Calculated properties

| Crystal | Space group | Method | Result |
|---|---|---|---|
| tetragonal ScAlGa | I4/mmm, #139 | PET-OMat-S (machine-learned potential) | cell volume (Z = 4) 222.7 Å³; volume per atom 18.56 Å³ |
| monoclinic ordered BaTe₀.₆S₀.₂Se₀.₂ | Cm, #8 | DFT-HSE06 | cell volume 798.6 Å³; number of atoms in the cell 20 |